orthorhombic CrNNaO (space group I212121) | r2SCAN+rVV10 | density 3.36 g/cm³ | energy above competing phases 207 meV/atom | cohesive energy 4.39 eV/atom | states at Fermi level 0.16 per eV per atom
tetragonal NbRh (space group P4/mmm) | DFT (PBE) | density 10.24 g/cm³ | energy above competing phases -14 meV/atom | cohesive energy 6.78 eV/atom | states at Fermi level 0.85 per eV per atom
rhombohedral F6TaTl (space group R-3m) | r2SCAN meta-GGA | density 6.12 g/cm³ | energy above competing phases 6 meV/atom | cohesive energy 5.12 eV/atom
Th2OsI2 (space group R-3m) | r2SCAN+rVV10 | density 9.06 g/cm³ | energy above competing phases -63 meV/atom | cohesive energy 5.86 eV/atom | states at Fermi level 0.22 per eV per atom